Computed values

r²SCAN gives orthorhombic Ta-Nb-Pt compound TaNb12Pt3 (space group Pmmm) an elastic constant (C11) of 377 GPa, an elastic constant (C12) of 126 GPa, an elastic constant (C13) of 125 GPa, an elastic constant (C22) of 382 GPa, an elastic constant (C23) of 120 GPa and an elastic constant (C33) of 375 GPa.

r²SCAN predicts that CoCr4Te8 (space group P-3m1) has an elastic constant (C11) of 82.8 GPa, an elastic constant (C12) of 32.5 GPa, an elastic constant (C13) of 30.4 GPa, an elastic constant (C33) of 50.4 GPa, an elastic constant (C44) of 29.5 GPa and an elastic constant (C14) of 5.7 GPa.

r²SCAN gives monoclinic strontium indium fluoride SrIn2F8 (space group C2/m) an elastic constant (C11) of 210 GPa, an elastic constant (C12) of 67.4 GPa, an elastic constant (C13) of 61.0 GPa, an elastic constant (C22) of 200 GPa, an elastic constant (C23) of 71.7 GPa and an elastic constant (C33) of 167 GPa.

r²SCAN+rVV10 predicts that triclinic HgGa2Se3S (space group P1) has an elastic constant (C44) of 32.7 GPa, an elastic constant (C55) of 32.2 GPa, an elastic constant (C66) of 28.8 GPa, an elastic constant (C14) of 1.5 GPa, an elastic constant (C15) of -3.8 GPa and an elastic constant (C16) of 2.0 GPa.

r²SCAN gives trigonal Ba-Ir-Au compound Ba6Ir2Au (space group P-31m) an elastic constant (C11) of 36.5 GPa, an elastic constant (C12) of 17.9 GPa, an elastic constant (C13) of 13.2 GPa, an elastic constant (C33) of 29.0 GPa, an elastic constant (C44) of 8.1 GPa and an elastic constant (C15) of -1.4 GPa.

r²SCAN predicts that tetragonal Pt-Cu-Zn compound PtCu6Zn (space group P4/mmm) has an elastic constant (C11) of 279 GPa, an elastic constant (C12) of 89.1 GPa, an elastic constant (C13) of 145 GPa, an elastic constant (C33) of 210 GPa, an elastic constant (C44) of 84.7 GPa and an elastic constant (C66) of 25.1 GPa.

r²SCAN predicts that monoclinic barium scandium fluoride BaSc2F8 (space group C2) has an elastic constant (C11) of 81.9 GPa, an elastic constant (C12) of 36.2 GPa, an elastic constant (C13) of 27.0 GPa, an elastic constant (C22) of 74.2 GPa, an elastic constant (C23) of 35.4 GPa and an elastic constant (C33) of 85.0 GPa.

r²SCAN gives monoclinic calcium aluminum germanide Ca3Al2Ge4 (space group C2/m) an elastic constant (C44) of 31.9 GPa, an elastic constant (C55) of 43.0 GPa, an elastic constant (C66) of 43.3 GPa, an elastic constant (C15) of 1.4 GPa, an elastic constant (C25) of -7.3 GPa and an elastic constant (C35) of -1.2 GPa.

r²SCAN gives L12 Pt3Sn (space group Pm-3m) an elastic constant (C11) of 287 GPa, an elastic constant (C12) of 189 GPa and an elastic constant (C44) of 76.9 GPa.

r²SCAN gives tetragonal yttrium zirconium silicide YZrSi (space group P4/nmm) an elastic constant (C11) of 133 GPa, an elastic constant (C12) of 69.0 GPa, an elastic constant (C13) of 53.4 GPa, an elastic constant (C33) of 172 GPa, an elastic constant (C44) of 53.6 GPa and an elastic constant (C66) of 45.9 GPa.

r²SCAN+U gives Ag3MnF6 (space group P21/c) an elastic constant (C46) of -2.4 GPa.

r²SCAN gives HfTi2P (space group Cmcm) an elastic constant (C11) of 232 GPa, an elastic constant (C12) of 90.4 GPa, an elastic constant (C13) of 126 GPa, an elastic constant (C22) of 292 GPa, an elastic constant (C23) of 77.9 GPa and an elastic constant (C33) of 254 GPa.

r²SCAN predicts that tetragonal Sc-Mg-Ti compound ScMgTi (space group P4/nmm) has an elastic constant (C11) of 109 GPa, an elastic constant (C12) of 7.2 GPa, an elastic constant (C13) of 51.9 GPa, an elastic constant (C33) of 79.1 GPa, an elastic constant (C44) of 54.1 GPa and an elastic constant (C66) of 7.8 GPa.

r²SCAN+U gives CaVSi2O6 (space group C2/c) an elastic constant (C46) of -7.4 GPa.

r²SCAN predicts that Sr2CaPd (space group Pnma) has an elastic constant (C44) of 5.1 GPa, an elastic constant (C55) of 15.4 GPa and an elastic constant (C66) of 13.0 GPa.

r²SCAN gives cubic Ba-Zn compound BaZn13 (space group Fm-3c) an elastic constant (C11) of 172 GPa, an elastic constant (C12) of 37.1 GPa and an elastic constant (C44) of 53.4 GPa.

r²SCAN+U gives monoclinic barium nickel iron oxide BaNi3FeO8 (space group C2/m) an elastic constant (C11) of 233 GPa, an elastic constant (C12) of 64.6 GPa, an elastic constant (C13) of 40.4 GPa, an elastic constant (C22) of 251 GPa, an elastic constant (C23) of 37.1 GPa and an elastic constant (C33) of 138 GPa.

r²SCAN predicts that monoclinic Ba(ClO3)2·H2O (space group C2/c) has an elastic constant (C44) of 20.8 GPa, an elastic constant (C55) of 14.3 GPa, an elastic constant (C66) of 12.6 GPa, an elastic constant (C15) of 3.2 GPa, an elastic constant (C25) of -2.6 GPa and an elastic constant (C35) of 2.2 GPa.

r²SCAN predicts that rhombohedral Y8GeP3Se4 (space group R-3m) has an elastic constant (C11) of 155 GPa, an elastic constant (C12) of 40.7 GPa, an elastic constant (C13) of 54.0 GPa, an elastic constant (C33) of 134 GPa, an elastic constant (C44) of 68.4 GPa and an elastic constant (C14) of -19.6 GPa.

r²SCAN predicts that orthorhombic calcium zinc gallium germanide CaZn2GaGe (space group Imm2) has an elastic constant (C11) of 117 GPa, an elastic constant (C12) of 39.7 GPa, an elastic constant (C13) of 32.9 GPa, an elastic constant (C22) of 116 GPa, an elastic constant (C23) of 33.8 GPa and an elastic constant (C33) of 153 GPa.

r²SCAN predicts that Mg2IrSn (space group P63/mmc) has an elastic constant (C11) of 207 GPa, an elastic constant (C12) of 118 GPa, an elastic constant (C13) of 44.5 GPa, an elastic constant (C33) of 145 GPa and an elastic constant (C44) of 44.6 GPa.

r²SCAN gives tetragonal Mg-Zr-Pt compound Mg2ZrPt5 (space group I4/mmm) an elastic constant (C11) of 270 GPa, an elastic constant (C12) of 129 GPa, an elastic constant (C13) of 146 GPa, an elastic constant (C33) of 231 GPa, an elastic constant (C44) of 106 GPa and an elastic constant (C66) of 116 GPa.

r²SCAN gives rhombohedral iron cobalt gallium silicide Fe2Co4GaSi (space group R-3m) an elastic constant (C11) of 404 GPa, an elastic constant (C12) of 145 GPa, an elastic constant (C13) of 117 GPa, an elastic constant (C33) of 431 GPa, an elastic constant (C44) of 102 GPa and an elastic constant (C14) of -38.6 GPa.

r²SCAN gives monoclinic potassium hafnium fluoride K2HfF6 (space group C2/c) an elastic constant (C11) of 97.7 GPa, an elastic constant (C12) of 27.1 GPa, an elastic constant (C13) of 31.7 GPa, an elastic constant (C22) of 70.1 GPa, an elastic constant (C23) of 33.2 GPa and an elastic constant (C33) of 94.6 GPa.

r²SCAN gives monoclinic Y-Rh compound Y5Rh (space group C2/m) an elastic constant (C44) of 24.5 GPa, an elastic constant (C55) of 25.1 GPa, an elastic constant (C66) of 28.1 GPa, an elastic constant (C15) of -0.3 GPa, an elastic constant (C25) of -6.2 GPa and an elastic constant (C35) of 4.0 GPa.

r²SCAN+rVV10 predicts that monoclinic Ba4Te2SeS (space group P2/m) has an elastic constant (C46) of 10.9 GPa.

r²SCAN predicts that triclinic Sm2Cu(SO4)2(TeO3)2 (space group P-1) has an elastic constant (C24) of -1.3 GPa, an elastic constant (C25) of -6.7 GPa, an elastic constant (C26) of -0.4 GPa, an elastic constant (C34) of 0.7 GPa, an elastic constant (C35) of -5.0 GPa and an elastic constant (C36) of 13.2 GPa.

r²SCAN predicts that trigonal calcium hafnium tungsten oxide CaHfWO6 (space group P-31c) has an elastic constant (C11) of 267 GPa, an elastic constant (C12) of 134 GPa, an elastic constant (C13) of 59.3 GPa, an elastic constant (C33) of 106 GPa, an elastic constant (C44) of 45.5 GPa and an elastic constant (C15) of 11.8 GPa.

r²SCAN gives tetragonal hafnium niobium ruthenium boride Hf2NbRu5B2 (space group P4/mbm) an elastic constant (C11) of 442 GPa, an elastic constant (C12) of 200 GPa, an elastic constant (C13) of 151 GPa, an elastic constant (C33) of 505 GPa, an elastic constant (C44) of 126 GPa and an elastic constant (C66) of 158 GPa.

r²SCAN+rVV10 gives monoclinic C6H10EuN3O11P2 (space group C2/c) an elastic constant (C46) of -0.8 GPa.

r²SCAN+U gives orthorhombic calcium manganese oxide Ca4Mn2O7 (space group Cmce) an elastic constant (C44) of 73.2 GPa, an elastic constant (C55) of 83.3 GPa and an elastic constant (C66) of 76.6 GPa.

r²SCAN predicts that monoclinic Sr-Mg-Cu compound SrMg9Cu3 (space group C2/m) has an elastic constant (C44) of 38.0 GPa, an elastic constant (C55) of 16.6 GPa, an elastic constant (C66) of 20.7 GPa, an elastic constant (C15) of -1.5 GPa, an elastic constant (C25) of -6.1 GPa and an elastic constant (C35) of 0.1 GPa.